First-principles data

Within PBEsol+SOC, Mn2Ni9Pt (P-3m1, trigonal) (remark: another spin order may be lower) is found to have a total magnetic moment of 12.06 μB/formula unit.
tetragonal STl (I4/mcm, tetragonal) was studied in r2SCAN meta-GGA, where its magnetic moment equals 0.00 μB per formula unit.
Ce2NiRh5B2 (I4/mmm) was studied in r2SCAN meta-GGA (remark: another spin order may be lower), where its total magnetic moment per formula unit equals 0.94 μB.
CoFeNiPd (Pmmm, orthorhombic) was studied in MS2 (remark: another spin order may be lower), where its magnetic moment equals 5.81 μB per formula unit.
Be2Ni (I4/mmm, tetragonal) was studied in r2SCAN meta-GGA, where its magnetic moment per formula unit equals 0.4 μB.
Within r²SCAN+rVV10, K3NpPb2S6 (C2/m, monoclinic) is found to have a total spin moment of 0.00 μB per formula unit.
Within DFT (PBEsol), Ti4CrAl15 (I4/m) is found to have a net magnetic moment of 0.00 μB/formula unit.
F8Na5Ni (C2/m, monoclinic) was studied in r2SCAN meta-GGA (remark: another spin order may be lower), where its total magnetic moment equals 3.00 μB/formula unit.